Computed values

| formula | symmetry | system | method | remark | result |
|---|---|---|---|---|---|
| He | Pm-3n | - | r2SCAN+D3(BJ) | - | calculated smallest direct gap 18.18 eV |
| (10-10)-oriented Al₂Ga₃Y surface | P-3m1, trigonal | 3.9 Å film | DFT (LDA) | doubtful: it includes the strain energy of another functional's geometry | surface energy 1.3 J/m² |
| Pu₂ClF₆ | Immm, orthorhombic | - | r2SCAN+U | - | colour CIELAB (L*) 36; colour CIELAB (a*) 0.00; colour CIELAB (b*) 2; colour CIELAB (C*) 2 |
| BaTeS₃ | Pnma, orthorhombic | - | r2SCAN and r2SCAN+rVV10 | - | highest polar longitudinal frequency 371 cm-1 |
| Cu₂BeSiS₄ | I-42m, tetragonal | +2% biaxial strain in the (100) plane | DFT-PBEsol | - | lowest optical phonon at the zone centre (negative if imaginary) 105.2 cm⁻¹; mean electronic relative permittivity 7.515; long-wavelength refractive index (mean over directions) 2.741 |
| AlZn₄Ba₂Ge₃ | P-4m2, tetragonal | - | DFT-r2SCAN | - | reflectance (450 nm) 55 %; reflectance (550 nm) 48 %; reflectance (633 nm) 49 %; reflectance (650 nm) 48 % |
| (001)-oriented C₁₂H₁₂HoNaO₁₂ surface | C222₁, orthorhombic | terminated by 2 H (out of CH₂) over O, O, O, C (out of CH₂) and H, from the bulk band edges | DFT-HSE06 | 4f levels left out | surface electron affinity 3.0 eV |
| Na₂SiO₂(OH)₂·4H₂O | P-1, triclinic | aluminum substitutional on silicon | DFT-HSE06 | further charges may be stable | transition level above valence band (+1/0) 1.23 eV; transition level below conduction band (+1/0) 5.18 eV; transition level above valence band (0/-1) 1.39 eV; transition level below conduction band (0/-1) 5.02 eV |
| HfPt5 | Cmmm | - | DFT-HSE06 | - | lowest optical phonon at the zone centre (negative if imaginary) 94.23 cm⁻¹ |
| NiTaAs | Pnma, orthorhombic | - | DFT-r2SCAN | - | interband ε2 (3 eV) 18; interband ε2 (5 eV) 9.9 |
| V₆SrO₁₁ | Cmcm, orthorhombic | - | r2SCAN+U | has imaginary modes; may be too low, without LO-TO splitting | highest phonon frequency 766 cm-1 |
| InPt₂GdSi | P4/nmm, tetragonal | - | DFT-r2SCAN | - | electrons per atom (filled shells, In 5s) 1.1; band centre from the Fermi level (filled shells, In 5s) -6.14 eV; electrons per atom (filled shells, In 5p) 2.2; band centre from the Fermi level (filled shells, In 5p) -3.43 eV; electrons per atom (filled shells, Si 3p) 2.9; band centre from the Fermi level (filled shells, Si 3p) -4.40 eV |